Simulation summary

Q: What does GGA-PBE give for DyFeB3C (Pbam)?
A: The unit cell volume is 224.2 Å³, the number of formula units Z is 4 and the volume per atom is 9.340 Å³.

Task: estimate the r2SCAN+rVV10 result for Bi2CrS4 (P63/mmc, #194).
Answer: conventional cell volume (Z = 2) 330.3 Å³ and volume per atom 23.59 Å³

Task: estimate the GGA-PBEsol result for Na2LiInBr4Cl2 (P1).
Answer: unit cell volume (10 atoms) 278.6 Å³

Task: estimate the HSE result for NiAlCu2 (I-4m2, #119).
Answer: unit cell volume 95.10 Å³ and number of atoms in the cell 8

Task: estimate the r²SCAN result for Ga2SbBi (P-4m2).
Answer: unit-cell volume (Z = 1) 121.5 Å³ and volume per atom 30.39 Å³

Task: estimate the PET-MAD-S 1.6+D3(BJ) (machine-learned potential) result for MoSeS (P-6m2, #187).
Answer: unit-cell volume (Z = 4) 230.5 Å³

Q: What does PET-MAD-S 1.6 (machine-learned potential) give for La2O2Se (P-3m1)?
A: The cell volume V is 103.1 Å³ and the number of formula units Z is 1.

Q: What does SevenNet-l3i5 (machine-learned potential) give for La3Ni2N6 (I4/mmm, #139)?
A: The unit cell volume (22 atoms) is 294.2 Å³.